DFT results

HfTiCSi (R3m) | MACE-MPA-0 (machine-learned potential) | cell volume V (hexagonal axes) 172.4 Å³ | number of formula units Z 3